DFT results

At the r2SCAN level, Ag3 In6 Sr1 (P2_1/m, no. 11) shows an energy above hull of 46 meV/atom, a cohesive energy of 2.68 eV/atom, a states at Fermi level of 0.32 per eV per atom, an unenhanced Sommerfeld coefficient of 7.6 mJ/(mol K²) and a density of 7.61 g/cm³.
According to r2SCAN, As2 Mg2 Ni1 (P6_3/mmc, no. 194) has an energy above hull of 135 meV/atom, a cohesive energy of 3.26 eV/atom, a states at Fermi level of 0.59 per eV per atom, an unenhanced Sommerfeld coefficient of 6.95 mJ/(mol K²) and a density of 5.00 g/cm³.